Na2CeCuF8 (#2) by r2SCAN+U → total magnetic moment per atom 0.08 Bohr magnetons per atom
Sc3Pt5 (#65) by r2SCAN meta-GGA → heat of formation -1.21 eV per atom
Hf2Mn3Si (#166) by r2SCAN meta-GGA → largest site-resolved magnetic moment 2.71 μB, magnetisation μ0M 0.21 T, magnitude of the spin polarisation of the Fermi-level density of states 15 %, energetic preference for ferromagnetism over the lowest-lying alternative ordering -78 meV per magnetic atom
TiSnSe4 (#10) by r2SCAN+rVV10 → elastic constant C46 -0.5 GPa
V3MoCr2 (#123) by r2SCAN meta-GGA → cell volume per atom 13.3 A^3/atom
amorphous Al69Zr14Si11Ta6 oxide by r2SCAN with HSE06's shift (remark: a learned potential made the glass) → computed Tauc bandgap Eg 5.499 eV, index of refraction (n) for 633 nm light 1.779
SrLaAuTe3 (#62) by r2SCAN+rVV10 shifted to the HSE06 gap → n∞ 2.97, clamped-ion dielectric permittivity ε(∞) 8.85, optical constant n at 589 nm 3.56, double refraction at long wavelengths 0.026, birefringence at 589 nm 0.067, direct-transition absorption onset at α = 1 × 10⁴ cm⁻¹ 1.76 eV
NaCo2CrF8 (#65) by r2SCAN+U shifted to the HSE06 gap → n∞ 1.53, clamped-ion dielectric permittivity ε(∞) 2.35, optical constant n at 589 nm 1.55, double refraction at long wavelengths 0.034, birefringence at 589 nm 0.036, constringence 51
Hf2ZrGa3 (Cmmm) by r2SCAN+SOC → D(E) averaged from about 0.2 eV below to about 0.2 eV above EF 0.590 states/eV per atom
Hg3ZnS4 (#215), Zn-site Al by r2SCAN+rVV10 with HSE06 band edges → (+1/0) donor level above the valence band 1.04 eV, (+1/0) donor level below the conduction band 0.00 eV
In4Al3N6As (#160) by r2SCAN meta-GGA → cell volume per atom 14.9 A^3/atom
CaCN2(01-12) with a Ta3N5(001) overlayer by r2SCAN+rVV10 with HSE06 band edges → Ev(Ta3N5) - Ev(CaCN2) 1.11 eV, Ec(Ta3N5) - Ec(CaCN2) -1.51 eV
NaRu2GeN (#63) by r2SCAN meta-GGA → shear modulus of elasticity 44 GPa, Young's modulus of elasticity 118 GPa
SnRuSbO6 (#102), temp. 300 K by r2SCAN meta-GGA → median mean free path of heat-carrying phonons 100 nm, κ-weighted median phonon speed 3.6 km/s, median relaxation time τ of the heat carriers 24 ps
NbPd2Pt (#139) by r2SCAN meta-GGA → heat of formation -0.54 eV per atom
CuMg2InSe4 (#8) by r2SCAN+rVV10 → effective hole mass parallel to b 0.33 mₑ, hole effective mass along [001] 2.8 mₑ, hole effective mass perpendicular to the bc plane 44 mₑ